DFT results

tetragonal intermetallic Ca4PdAu3 (space group I4/mmm, no. 139) by r2SCAN -> maximum ρλ over the transport axes 11.1 ×10⁻¹⁶ Ω m²
tetragonal Ca2Cu4AuGe3 (calcium copper gold germanide) (space group P-4m2, no. 115) by r2SCAN -> maximum ρλ over the transport axes 23.4 ×10⁻¹⁶ Ω m²
tetragonal intermetallic MoPdAu (space group I4mm, no. 107) by r2SCAN -> maximum ρλ over the transport axes 10.1 ×10⁻¹⁶ Ω m²
monoclinic CuNiTe4 (copper nickel telluride) (space group C2/m, no. 12) by r2SCAN -> maximum ρλ over the transport axes 24.3 ×10⁻¹⁶ Ω m²
tetragonal Zr3P (zirconium phosphide) (space group P4_2/n, no. 86) by r2SCAN -> maximum ρλ over the transport axes 37.9 ×10⁻¹⁶ Ω m²
rhombohedral CaPd3V4O12 (calcium palladium vanadium oxide) (space group R-3, no. 148) by r2SCAN+U -> maximum ρλ over the transport axes 917 ×10⁻¹⁶ Ω m², current spin polarization 97 %
monoclinic intermetallic Mg2Zn3Ga (space group Cm, no. 8) by r2SCAN -> maximum ρλ over the transport axes 12.2 ×10⁻¹⁶ Ω m²
Hf2TiNi2Pd2As4 (space group Pm) by r2SCAN -> maximum ρλ over the transport axes 177 ×10⁻¹⁶ Ω m²